Simulation summary

crystal & symmetry & functional & result \\
\hline
orthorhombic Cs$_2$NaGaP$_2$ & Ibam & r²SCAN+rVV10 & unit-cell volume (24 atoms) 686.2 Å³ \\
monoclinic NaLiBa$_2$Cl$_6$ & P2$_1$/c & r²SCAN+rVV10 & unit-cell volume (20 atoms) 509.4 Å³; volume per atom 25.47 Å³ \\
W4CoAg & R-3m & PET-OMat-S (machine-learned potential) & unit-cell volume (hexagonal axes, 18 atoms) 295.7 Å³ \\
monoclinic Sb$_2$AsTeSe & C2/m & rev-vdW-DF2 & unit-cell volume (Z = 4) 561.6 Å³ \\
triclinic C$_6$H$_{16}$O$_{14}$ & P-1 & PET-OMAD-S+D3(BJ) (machine-learned potential) & unit-cell volume (36 atoms) 249.2 Å³ \\
triclinic Cs$_2$SiAsP & P-1 & r²SCAN+rVV10 & unit-cell volume 333.9 Å³; number of formula units Z 2 \\
tetragonal NiIn$_2$ & I4/mcm & PBE & unit-cell volume 229.1 Å³; number of formula units Z 4 \\
tetragonal Au$_2$CuAgIn$_8$ & I4/mmm & MACE-MPA-0 (machine-learned potential) & unit-cell volume (Z = 2) 582.6 Å³ \\